Simulation summary

Formula & Space group & System & Theory & Calculated band gap [eV] \\
\hline
Br1 P1 Zn2 & I-42d, #122 & -1.5% axial strain along [001] at fixed cross-section & HSE06 & 2.88 \\